According to GGA-PBE, LaSn (space group I4$_1$/amd) has a cell volume of 518.4 Å³ and a number of atoms in the cell of 16.
According to r²SCAN, K$_2$CdGeO$_4$ (space group I$\bar{4}$) has a cell volume of 265.1 Å³ and a number of atoms in the cell of 16.
At the r²SCAN level, antifluorite Mg2Ge (space group Fm-3m) shows a cell volume of 256.6 Å³, a number of formula units Z of 4 and a volume per atom of 21.38 Å³.
According to PET-MAD-S 1.6 (machine-learned potential), AgInTe2 (space group I-42d) has a cell volume of 544.6 Å³ and a number of atoms in the cell of 16.
According to GGA-PBEsol, Zr4HfC4 (space group I4/m) has a cell volume of 253.5 Å³, a number of formula units Z of 2 and a volume per atom of 14.08 Å³.
At the DFT-LDA level, Ti$_6$N (space group P$\bar{3}$1m) shows a cell volume (Z = 1) of 101.7 Å³.
According to rev-vdW-DF2, FeCl2 (space group R-3m) has a cell volume (hexagonal axes) of 183.0 Å³ and a number of formula units Z of 3.
According to r²SCAN, beta-Hf$_2$O(PO$_4$)$_2$ has a cell volume (52 atoms) of 679.1 Å³ and a volume per atom of 13.06 Å³.